[HSE] KAlTi2O6 [C2/c]: calculated E_g = 5.03 eV
[HSE] MnAlF5 [C2/c]: calculated E_g = 6.17 eV
[G0W0 with spin-orbit coupling] Al5O10As [Pmn21]: calculated E_g = 7.40 eV
[HSE] Ni2BiNa2O6 [C2/m]: calculated E_g = 0.23 eV